r2SCAN+rVV10 predicts that Pnnm RuP2(010) on I-42m NiSi3P4(102) has a work of interfacial separation of 2.37 J m-2, a shortest nearest-neighbor distance across the interface of 2.22 Å and a potential step due to the interface dipole of -0.01 eV.
r2SCAN+rVV10 gives orthorhombic BaTiO3(100)/double perovskite Ca3WO6(001) a work of interfacial separation of 2.96 J m-2, a shortest nearest-neighbor distance across the interface of 1.82 Å and a potential step due to the interface dipole of 1.89 eV.
r2SCAN+rVV10 gives hexagonal InN(10-10)/fluorite ThO2(111) a work of interfacial separation of 1.18 J m-2, a shortest nearest-neighbor distance across the interface of 2.21 Å and a potential step due to the interface dipole of 0.813 eV.
r2SCAN+rVV10 predicts that cubic NaCl(100)/rhombohedral Ba2NF(10-14) has a work of interfacial separation of 0.544 J m-2, a shortest nearest-neighbor distance across the interface of 2.79 Å and a potential step due to the interface dipole of 0.625 eV.
r2SCAN+rVV10 predicts that cubic YB12(110)/cubic AlP(110) (remark: this method failed a lab check: work of separation) has a work of interfacial separation of 2.18 J m-2.
r2SCAN+rVV10 predicts that orthorhombic Ca2Ge(100)/cubic KBr(100) has a work of interfacial separation of 0.635 J m-2, a shortest nearest-neighbor distance across the interface of 2.83 Å and a potential step due to the interface dipole of 0.314 eV.
r2SCAN+rVV10 gives NiAl(110) on V-ended V2AlC(0001) (211 MAX structure) a work of separation (WoS) of 4.44 J m-2, an adhesion work (no more than twice the surface energy of the metal) of 4.00 J m-2, a wetting angle θ of 0 ° and an interlayer distance at the interface of 2.14 Å.
r2SCAN+rVV10 gives hexagonal InN(10-10)/orthorhombic InVO4(011) a work of interfacial separation of 0.975 J m-2, a shortest nearest-neighbor distance across the interface of 2.20 Å and a potential step due to the interface dipole of -0.0988 eV.
r2SCAN+rVV10 predicts that P63mc GaN(10-10) on Pmn21 Cu2CdSiS4(110) has a work of interfacial separation of 0.862 J m-2, a shortest nearest-neighbor distance across the interface of 1.95 Å and a potential step due to the interface dipole of -0.255 eV.
r2SCAN+rVV10 predicts that brownmillerite-type Ca2Al2O5(010)/orthorhombic YAlO3(100) has a work of interfacial separation of 3.19 J m-2, a shortest nearest-neighbor distance across the interface of 1.75 Å and a potential step due to the interface dipole of 0.102 eV.
r2SCAN+rVV10 gives hexagonal Ti(10-11)/orthorhombic ScGe(010) a work of interfacial separation of 2.97 J m-2, a shortest nearest-neighbor distance across the interface of 2.62 Å and a work function of the film minus that of the substrate of 1.37 eV.
r2SCAN+rVV10 predicts that R-3m Bi2GeTe4(0001) on Pnma Cd2GeAs4(100) has a work of interfacial separation of 0.34 J m-2 and a shortest nearest-neighbor distance across the interface of 2.72 Å.
r2SCAN+rVV10 gives Cmcm CaAg(001) on P-3m1 TiTe2(0001) a work of interfacial separation of 1.21 J m-2, a shortest nearest-neighbor distance across the interface of 2.79 Å and a work function of the film minus that of the substrate of -1.83 eV.
r2SCAN+rVV10 predicts that cubic SrF2(111)/rhombohedral RbSmO2(0001) has a work of interfacial separation of 0.133 J m-2, a shortest nearest-neighbor distance across the interface of 3.06 Å and a potential step due to the interface dipole of 0.129 eV.
r2SCAN+rVV10 predicts that perovskite Ti3AlC(100)/orthorhombic PbZrO3(001) (remark: this method failed a lab check: work of separation) has a work of interfacial separation of 3.19 J m-2.
r2SCAN+rVV10 gives tetragonal FePt(001)/trigonal La2O2S(01-11) (remark: this method failed a lab check: work of separation) a work of interfacial separation of 1.35 J m-2.
r2SCAN+rVV10 predicts that Pnma Ir2Si(001) on Fm-3m CaF2(110) (remark: this method failed a lab check: work of separation) has a work of interfacial separation of 0.95 J m-2.
r2SCAN+rVV10 gives rhombohedral NaScO2(0001)/tetragonal CuInS2(101) a work of interfacial separation of 0.368 J m-2, a shortest nearest-neighbor distance across the interface of 2.77 Å and a potential step due to the interface dipole of -2.95 eV.
r2SCAN+rVV10 gives cubic LaPt2(110)/orthorhombic CaZrO3(100) (remark: this method failed a lab check: work of separation) a work of interfacial separation of 1.68 J m-2.
r2SCAN+rVV10 predicts that bcc K(111)/fluorite CaF2(111) (remark: this method failed a lab check: work of separation) has a work of interfacial separation of 0.158 J m-2.
r2SCAN+rVV10 predicts that P63/mmc Ru(10-10) on Pna21 BeSiN2(010) (remark: this method failed a lab check: work of separation) has a work of interfacial separation of 2.75 J m-2.
r2SCAN+rVV10 gives orthorhombic Cs2Se3(010)/rhombohedral NaYS2(10-14) a work of interfacial separation of 0.519 J m-2, a shortest nearest-neighbor distance across the interface of 3.09 Å and a potential step due to the interface dipole of -2.00 eV.
r2SCAN+rVV10 gives bcc Li(111)/hexagonal Y5Ge3(0001) a work of interfacial separation of 1.65 J m-2, a shortest nearest-neighbor distance across the interface of 2.78 Å and a work function of the film minus that of the substrate of 0.478 eV.
r2SCAN+rVV10 gives F-43m InSb(110) on Fd-3m Si(100), fit 2 a work of interfacial separation of 1.55 J m-2, a shortest nearest-neighbor distance across the interface of 2.54 Å and a potential step due to the interface dipole of -0.658 eV.